Computed values

Q: What does r²SCAN+U give for triclinic BaFeBP<sub>2</sub>O<sub>9</sub> (P-1)?
A: The formation energy per atom is -2.63 eV/atom.

Task: estimate the DFT-r2SCAN result for the (102) tetragonal Mn<sub>4</sub>Co<sub>5</sub>Ga surface (P4/mmm).
Answer: vacuum work function 4.10 eV

Q: What does r²SCAN with spin–orbit coupling give for monoclinic Ag<sub>2</sub>CdSiTe<sub>2</sub>Se<sub>2</sub> (C2) (remark: The undoped crystal's own electrons and holes change the coefficient by 10 μV/K or more up to 10¹⁹ per cm³ at 900 K, and the second set's often at heavier doping and lower temperature too. Those values hang on the gap, and on giving electrons and holes the same relaxation time. r2SCAN usually makes a gap too narrow. HSE06 gives these bands a gap of 1.18 eV)?
A: The electrical conductivity per relaxation time σ/τ of the undoped material at 600 K is 0.0031 ×10¹⁸ per Ω m s and the electrical conductivity per relaxation time σ/τ of the undoped material at 900 K is 0.068 ×10¹⁸ per Ω m s.

Task: estimate the DFT-r2SCAN result for Cu2Ti3O8 (C2/m).
Answer: formation energy per atom -2.49 eV/atom